Calculated properties

[r²SCAN] Ta2CN [P3m1], -3% biaxial strain in the (0001) plane, other dimensions held: lowest q = 0 optical phonon frequency ν_opt (minus sign if imaginary) = 73.99 1/cm
[DFT-LDA] HfZrCB [P4/mmm]: lowest q = 0 optical phonon frequency ν_opt (minus sign if imaginary) = 173.1 1/cm
[BEEF-vdW] stannite copper cadmium tin sulfide [I-42m]: lowest q = 0 optical phonon frequency ν_opt (minus sign if imaginary) = 56.71 1/cm
[HSE] Ag4Zn2InGa [Cmmm], -0.75% uniaxial strain along [001]: lowest q = 0 optical phonon frequency ν_opt (minus sign if imaginary) = 33.98 1/cm
[MACE-MPA-0 (machine-learned potential)] Sc6InBi2S3 [C2/m]: lowest q = 0 optical phonon frequency ν_opt (minus sign if imaginary) = 22.44 1/cm
[GGA-PBEsol] Mn5Pb [Cmmm]: lowest q = 0 optical phonon frequency ν_opt (minus sign if imaginary) = 114.2 1/cm
[DFT-LDA] NaHTe [P2_1/m]: lowest q = 0 optical phonon frequency ν_opt (minus sign if imaginary) = -164.6 1/cm, ε∞ (isotropic average) = 5.228, zero-frequency electronic refractive index (directional average) = 2.287
[r²SCAN] CsZn4BiAs2 [P4/mmm], uniaxial strain ε = -2% along [001]: lowest q = 0 optical phonon frequency ν_opt (minus sign if imaginary) = -43.91 1/cm
[GGA-PBEsol] Mn2CoZn [P4mm], ε_biax = -0.75% in the (100) plane (remark: doubtful): lowest q = 0 optical phonon frequency ν_opt (minus sign if imaginary) = 166.4 1/cm
[PET-OMat-S (machine-learned potential)] Ta4NiPd5 [Cmmm]: lowest q = 0 optical phonon frequency ν_opt (minus sign if imaginary) = 72.82 1/cm
[rVV10] ordered AuBr0.5I0.5 [P-42_1m], under 2 GPa pressure: lowest q = 0 optical phonon frequency ν_opt (minus sign if imaginary) = 24.24 1/cm
[r2SCAN+D3(BJ)] BaMgBiF [P4/nmm], ε_biax = -2% in the (001) plane: lowest q = 0 optical phonon frequency ν_opt (minus sign if imaginary) = 64.12 1/cm, ε∞ (isotropic average) = 7.065, zero-frequency electronic refractive index (directional average) = 2.658
[MACE-MPA-0 (machine-learned potential)] Ga2AlP2As [P-3m1], at 1.5 GPa: lowest q = 0 optical phonon frequency ν_opt (minus sign if imaginary) = 89.77 1/cm
[PET-OMat-S (machine-learned potential)] In6As5Sb [P-4m2]: lowest q = 0 optical phonon frequency ν_opt (minus sign if imaginary) = 34.01 1/cm, isotropic average of the lattice thermal conductivity tensor at 300 K = 10.52 W m⁻¹ K⁻¹, basal-plane (⊥ c) lattice thermal conductivity at T = 300 K = 11.25 W m⁻¹ K⁻¹, phonon thermal conductivity along the c-axis at 300 K = 9.050 W m⁻¹ K⁻¹, average lattice thermal conductivity of the isotopically pure crystal at 300 K = 10.54 W m⁻¹ K⁻¹
[GAM] InGaBP3 [P6_3mc], ε_biax = -3% in the (0001) plane: lowest q = 0 optical phonon frequency ν_opt (minus sign if imaginary) = 45.82 1/cm
[HSE] Ba2InPO6 [Fm-3m], +2.25% biaxial strain in (001), no Poisson relaxation: lowest q = 0 optical phonon frequency ν_opt (minus sign if imaginary) = 129.5 1/cm
[MACE-MPA-0 (machine-learned potential)] Pb2SnCdSe4 [Pm]: lowest q = 0 optical phonon frequency ν_opt (minus sign if imaginary) = 17.18 1/cm
[r²SCAN] silver tetracyanoborate (AgBC4N4) [P-43m], uniaxial strain ε = -1% along [001]: lowest q = 0 optical phonon frequency ν_opt (minus sign if imaginary) = 36.64 1/cm, ε∞ (isotropic average) = 2.437, zero-frequency electronic refractive index (directional average) = 1.561, double refraction (ne − no) = -0.006
[vdW-DF2] wurtzite indium arsenide: lowest q = 0 optical phonon frequency ν_opt (minus sign if imaginary) = 37.90 1/cm
[r²SCAN] Y2RuNiZn [Imm2]: lowest q = 0 optical phonon frequency ν_opt (minus sign if imaginary) = 89.56 1/cm
[HSE] CaH4Se2Br2 [C2/m]: lowest q = 0 optical phonon frequency ν_opt (minus sign if imaginary) = -274.6 1/cm
[PET-OMAD-S (machine-learned potential)] WC-type zirconium monosulfide [P-6m2], ε_biax = -2% in the (10-10) plane: lowest q = 0 optical phonon frequency ν_opt (minus sign if imaginary) = 342.7 1/cm
[HSE] CsVI3 [P6_3/mmc] (remark: not the ground state): lowest q = 0 optical phonon frequency ν_opt (minus sign if imaginary) = 17.80 1/cm
[GGA-PBEsol] L21 NbCo2Al, ε_biax = -0.8% in the (001) plane: lowest q = 0 optical phonon frequency ν_opt (minus sign if imaginary) = 209.8 1/cm